DFT results

Co3In2Te2 [R-3m] by PBEsol (remark: another spin order may be lower) → magnetic moment 2.05 μB per formula unit
KCrAs [P4/nmm] by r2SCAN → magnetic moment 0.00 μB per formula unit
SbSeBr [Pnma] by HSE06+D3 → magnetic moment 0.00 μB per formula unit
Co2Al2S5 [R3m] by r2SCAN+rVV10 → magnetic moment 0.00 μB per formula unit
ferric bromide [R-3] by r2SCAN+rVV10 → magnetic moment 0.00 μB per formula unit
trirutile-type nickel tantalate by HSE12 (remark: other calculations of this phase find no net moment) → magnetic moment 2.00 μB per formula unit
intermetallic ScCoNi4 [F-43m] by r2SCAN → magnetic moment 3.36 μB per formula unit
Cd5InSb2As3 [Cc] by HSE06+D3 → magnetic moment 0.00 μB per formula unit
sodium platinum silicide NaPt2Si2 [I4/mmm] by LDA → magnetic moment 0.00 μB per formula unit
FeNbTe3 [P21/m] by LDA (remark: other calculations of this phase find no net moment) → magnetic moment 1.69 μB per formula unit
cesium cobalt chromium fluoride CsCoCrF7 [Cmcm] by PBE+U → magnetic moment 0.00 μB per formula unit
TlCu4Te3 [P4/mmm] by r2SCAN → magnetic moment 0.00 μB per formula unit
Ga2IBr [Amm2] by r2SCAN+rVV10 → magnetic moment 0.00 μB per formula unit
(C2N4Cl2)(Cl2) [P-1] by r2SCAN+D4 → magnetic moment 0.00 μB per formula unit
NbV3O8 [P2/m] by PBE → magnetic moment 4.00 μB per formula unit
Sc2BaSi2O8 [R-3] by r2SCAN → magnetic moment 0.00 μB per formula unit